First-principles data

Mg2AlGe (P2_1/m) by DFT (r2SCAN) → formation energy -0.09 eV/atom
Cr2VSe4 (C2/m) by hybrid DFT (HSE06) → electronic permittivity 10.1, refractive index 3.18, birefringence 0.243, reflectance below the gap 0.272, electronic polarisability 24.7 Å³ per formula unit
Zn4CoIr7 (C2) by HSEsol → magnetic moment 0.17 μB/atom
ZrP2S6 (P42/m), S vacancy, site 4j at 0.18 0.84 0 by r2SCAN with HSE06 band edges (remark: From another starting structure this defect rearranged the whole cell, so a lower form exists, its energies are upper limits, and its levels may be wrong) → emission width at 300 K (electron capture at charge +1) 0.49 eV
BaCdOPo (P6_3mc) by PET-MAD-S 1.6 (machine-learned potential) → lowest optical phonon at the zone centre (negative if imaginary) 33.21 cm⁻¹
Ca4Au5In (P4/mmm) by DFT (r2SCAN) → bulk modulus 58 GPa
Sc5In2Si2 (Cmce) by DFT (r2SCAN) → permittivity at 633 nm (ε1) -0.06, permittivity at 633 nm (ε2) 17
Sr3GaN3 (P6_3/m), (10-11) facet, top layer Sr, then N, from the bulk band edges by DFT (r2SCAN) → surface electron affinity 1.49 eV